Computed values

1. orthorhombic La1 S1 Te2 in Cmcm: r²SCAN+rVV10 bulk modulus K 48 GPa
2. cubic gold(I) sulfide in Pn-3m, electrons in the conduction band: r²SCAN + spin-orbit coupling thermoelectric power (TEP) at 900 K with doping of 1e+18 per cubic centimetre -653 μV/K, thermoelectric power (TEP) at 900 K with doping of 1e+19 per cubic centimetre -456 μV/K, thermoelectric power (TEP) at 900 K with doping of 1e+20 per cubic centimetre -270 μV/K, thermoelectric power (TEP) at 900 K with doping of 1e+21 per cubic centimetre -115 μV/K
3. tetragonal As1 Ba1 Co2 Ge1 in I4mm: r2SCAN Vzz(Ba) -9.73 ×10²¹ V/m², quadrupole asymmetry parameter for barium 0.13, abs(CQ) for Ba 55.5 MHz, Ba NQR frequency ν_NQR (highest line) 27.8 MHz, Vzz(Co) -1.66 ×10²¹ V/m², quadrupole asymmetry parameter for cobalt 0.64
4. monoclinic Al2 As4 Sr3 in C2/c: r²SCAN+rVV10 shifted to the HSE06 gap calculated excess of the optical onset over the energy gap 0.53 eV, threshold energy for direct absorption of 10 per micrometer 2.66 eV, direct contribution to the absorption coefficient at 589 nm 0.46 per μm, ideal solar cell efficiency for a 0.5 μm thick absorber with direct absorption only 15.7 %
5. LaCuP in I41md, on the lattice of LaRhP: r2SCAN ρ × λ parallel to the c axis 25.07 10⁻¹⁶ Ω m²
6. tetragonal Ag1 Mo1 Pt1 in I4mm, in the MoRhPt lattice: PBEsol calculated energy gap 0.0 eV
7. Li3UF6 in Cmcm: r²SCAN+U (remark: the magnetic order is undecided) magnetization M 0.3 Bohr magnetons per atom
8. PdSn4As2 in C2/m: r²SCAN+rVV10 interband contribution to ε2 at 0.5 eV 24, interband contribution to ε2 at 0.75 eV 20, interband contribution to ε2 at 1 eV 17, interband contribution to ε2 at 1.25 eV 17, interband contribution to ε2 at 1.5 eV 21, interband contribution to ε2 at 2 eV 23
9. triclinic C11H7NO6 in P-1: r²SCAN+rVV10 shifted to the HSE06 gap principal refractive index at 589 nm (26° from a) 1.54, refractive index n at 13° from [010] (λ = 589 nm) 2.04, n at 589 nm along the indicatrix axis 34° from the crystallographic c axis 2.28
10. tetragonal La1 Pt2 Ti1 Zn1 in I-4m2, under biaxial strain of +1.5% in the (100) plane: PBEsol lowest zone-center optical phonon frequency (negative if imaginary) 76.94 cm-1
11. rhombohedral Ga1 Mg1 Na1 O12 S3 in R3c: r2SCAN density-of-states mass of conduction electrons 0.52 m₀, effective conduction band density of states (300 K) 9.5e+18 cm^-3, energy separation between the two lowest conduction bands 2.26 eV, hole eff. mass 2.4 m₀, hole density-of-states effective mass 2.7 m₀, effective density of states in the valence band at 300 K 1.1e+20 cm^-3
12. PbO2 in I4/m, -4.5% uniaxial strain along [110]: HSE06 lowest zone-center optical phonon frequency (negative if imaginary) 48.76 cm-1
13. monoclinic Fe3 Pt4 Ta2 in C2/m: r2SCAN average volume per atom 15 A^3/atom
14. elpasolite Rb2NaYF6 in Fm-3m, electrons: r²SCAN + spin-orbit coupling (PF/τ)_max (300 K) 3.0 ×10¹⁰ W/(m K² s), (PF/τ)_max (600 K) 8.4 ×10¹⁰ W/(m K² s), (PF/τ)_max (900 K) 15 ×10¹⁰ W/(m K² s)
15. GdxBi1−xVO4 (x = 0.75) in I41/amd, chemically disordered alloy: r2SCAN average volume per atom 14 A^3/atom
16. Li2PdO2(011) (Immm) with an AlN(10-10) (P63mc) overlayer: r²SCAN+rVV10 with HSE06 band edges barrier height for holes going from AlN to Li2PdO2 0.933 eV, barrier height for electrons going from Li2PdO2 to AlN 3.33 eV